DFT results

Nb2VSb [Ama2]
functional: r2SCAN
energy above hull: 46 meV/atom
cohesive energy: 5.31 eV/atom
states at Fermi level: 0.39 per eV per atom
unenhanced Sommerfeld coefficient: 3.72 mJ/(mol K²)
density: 8.60 g/cm³
formation energy with spin-orbit coupling: -0.288 eV/atom

Ta3Cr8In [P3m1]
functional: r2SCAN
energy above hull: 163 meV/atom
cohesive energy: 4.35 eV/atom
states at Fermi level: 0.55 per eV per atom
unenhanced Sommerfeld coefficient: 15.5 mJ/(mol K²)
density: 10.8 g/cm³
formation energy with spin-orbit coupling: 0.157 eV/atom

RbSbF6 [R-3]
functional: r2SCAN
isochoric heat capacity (50 K): 59.2 J/(mol K)
isochoric heat capacity (100 K): 99.2 J/(mol K)
isochoric heat capacity (200 K): 143.2 J/(mol K)
isochoric heat capacity (298 K): 165.6 J/(mol K)
isochoric heat capacity (600 K): 188.8 J/(mol K)
isochoric heat capacity (1000 K): 195.2 J/(mol K)

GaIr2O6 [P321]
functional: r2SCAN
energy above hull: 72 meV/atom
cohesive energy: 4.94 eV/atom
states at Fermi level: 0.47 per eV per atom
unenhanced Sommerfeld coefficient: 9.90 mJ/(mol K²)
density: 9.95 g/cm³
formation energy with spin-orbit coupling: -1.172 eV/atom

Zr4GaCo [I422]
functional: PBEsol+DMFT
electronic heat capacity coefficient γ: 13.914 mJ/(mol K²)

MnInAl [Pmmm]
functional: PBEsol+DMFT
electronic heat capacity coefficient γ: 45.30 mJ/(mol K²)

NiMnI6 [C2/m]
functional: r2SCAN+U+rVV10
energy above hull: 149 meV/atom
states at Fermi level: 0.51 per eV per atom
unenhanced Sommerfeld coefficient: 9.60 mJ/(mol K²)
density: 5.43 g/cm³
formation energy with spin-orbit coupling: -0.283 eV/atom

LaSn2 [Cmmm]
functional: r2SCAN
vibrational entropy (50 K): 25.8 J/(mol K)
vibrational entropy (100 K): 63.3 J/(mol K)
vibrational entropy (200 K): 110.4 J/(mol K)
vibrational entropy (298 K): 139.5 J/(mol K)
vibrational entropy (600 K): 191.4 J/(mol K)
vibrational entropy (1000 K): 229.5 J/(mol K)